Calculated properties

CoZr48Si15 [P1, #1]
functional: LDA
conventional cell volume: 1244 Å³
number of atoms in the cell: 64

GaZrHf2 [Pmm2, #25]
functional: r2SCAN
conventional cell volume: 82.15 Å³
number of atoms in the cell: 4
volume per atom: 20.54 Å³

ZrSrGe2Si2 [Imm2, #44]
functional: PET-OMAD-S (machine-learned potential)
conventional cell volume: 247.1 Å³
number of formula units Z: 2

CdScGe [P63mc, #186]
functional: PBE
conventional cell volume: 121.1 Å³
number of formula units Z: 2

Pb2In2O5 [Immm]
functional: SevenNet-l3i5 (machine-learned potential)
conventional cell volume (18 atoms): 452.5 Å³

Nb2Hf2C3 [R-3m, #166]
functional: r2SCAN
conventional cell volume (hexagonal axes, Z = 3): 277.2 Å³
volume per atom: 13.20 Å³

SnHf2SSe5 [Cm, #8]
functional: HSE06+D3
conventional cell volume: 465.6 Å³
number of formula units Z: 2

V4C3 [Cmmm, #65]
functional: r2SCAN
conventional cell volume: 138.0 Å³
number of atoms in the cell: 14

Pu2KBr8 [P-1, #2]
functional: r2SCAN+rVV10
conventional cell volume: 383.8 Å³
number of formula units Z: 1

PbSnBr4 [C2/m]
functional: rev-vdW-DF2
conventional cell volume (12 atoms): 418.8 Å³
volume per atom: 34.90 Å³

demicheleite-(Br) (bismuth sulfobromide)
functional: r2SCAN+rVV10
conventional cell volume: 328.2 Å³
number of formula units Z: 4
volume per atom: 27.35 Å³

cesium hexafluorostannate (Cs2SnF6) [P-3m1, #164]
functional: r2SCAN+SOC
conventional cell volume (9 atoms): 173.3 Å³
volume per atom: 19.25 Å³

SrSb [P63/mmc]
functional: TM
conventional cell volume (4 atoms): 145.5 Å³
volume per atom: 36.38 Å³

Pb2Cs2Cl3Br3 [P-4m2, #115]
functional: PET-OMat-S (machine-learned potential)
conventional cell volume: 406.1 Å³
number of formula units Z: 1

Cu3Sc2InO6 [C2/m]
functional: MACE-MPA-0 (machine-learned potential)
conventional cell volume (24 atoms): 326.1 Å³

AuNbN2 [R-3m]
functional: PBEsol
conventional cell volume (hexagonal axes): 156.9 Å³
number of formula units Z: 3
volume per atom: 13.07 Å³